We ran DFT-r2SCAN on orthorhombic BiNiO3 [No. 74] (remark: doubtful) and found that its energy relative to the R-3c structure is -46.44 meV/atom.